Simulation summary

* Li2Al [Cmcm]: HSE06 hybrid DFT formation energy -0.19 eV/atom
* La2GaTe [R-3m]: HSE06 hybrid DFT (remark: doubtful: it includes the strain energy of another functional's geometry) formation energy -1.19 eV/atom
* Fr3Ge2Cl7 [I4/mmm]: r2SCAN+rVV10 formation energy -1.67 eV/atom
* Cs2Au2CdBi2 [I4/mmm]: r2SCAN meta-GGA formation energy -0.27 eV/atom